Simulation summary

Q: What does DFT (r2SCAN) give for SnB<sub>2</sub>O<sub>4</sub> (Pbcn)?
A: The magnetic moment is 0.00 μB per formula unit.

Task: estimate the DFT (r2SCAN) result for Ta<sub>5</sub>La<sub>4</sub>PbRb<sub>3</sub>O<sub>21</sub> (P2<sub>1</sub>/m).
Answer: total magnetic moment 0.00 μB/formula unit

Q: What does DFT (r2SCAN) give for LuKO<sub>2</sub> (R-3m)?
A: The total magnetic moment per formula unit is 0.00 μB.

Q: What does optPBE-vdW give for infinite-layer NiLaO<sub>2</sub>?
A: The net moment is 0.15 μB/formula unit.

Q: What does hybrid DFT (HSE06) give for ZrBeCu<sub>2</sub>Te<sub>4</sub> (P-42m)?
A: The magnetic moment is 0.00 μB/formula unit.

Q: What does r2SCAN+U give for PtCuY<sub>2</sub>Ba<sub>2</sub>O<sub>8</sub> (Pnma)?
A: The net moment per formula unit is 0.00 μB.

Q: What does HSEsol give for CsGeI<sub>2</sub>Cl (Cm)?
A: The magnetic moment is 0.00 μB per formula unit.

Task: estimate the DFT (r2SCAN) result for Ta<sub>2</sub>NiS<sub>2</sub>O<sub>4</sub> (Cm) (remark: another spin order may be lower).
Answer: total spin moment per formula unit 2.00 μB

Task: estimate the DFT (r2SCAN) result for Nb3Al2C2 (I4/mmm).
Answer: magnetic moment per formula unit 0.00 μB

Task: estimate the DFT (r2SCAN) result for Cu<sub>3</sub>Se<sub>2</sub>S (Amm2).
Answer: total magnetic moment 0.00 μB per formula unit

Task: estimate the DFT (r2SCAN) result for Rh<sub>7</sub>Hf<sub>6</sub>As<sub>3</sub>Te<sub>4</sub> (R3).
Answer: total magnetic moment per formula unit 0.00 μB

Task: estimate the DFT (r2SCAN) result for HgAgSF (Pmma).
Answer: total magnetization per formula unit 0.00 μ_B

Q: What does r2SCAN+U give for Mn<sub>5</sub>O<sub>8</sub> (C2/m)?
A: The total magnetic moment is 9.00 μB/formula unit.

Task: estimate the r2SCAN+rVV10 result for NpK<sub>2</sub>O<sub>2</sub>Cl<sub>4</sub> (C2/m).
Answer: total spin moment per formula unit 1.00 μB

Task: estimate the vdW-DF2 result for Mn<sub>2</sub>LiNaS<sub>4</sub> (Pmm2) (remark: not the ground state).
Answer: net moment 7.93 μB/formula unit

Task: estimate the r2SCAN+U result for GaFe<sub>3</sub>O<sub>6</sub> (P2<sub>1</sub>/c).
Answer: magnetic moment 0.00 μB/formula unit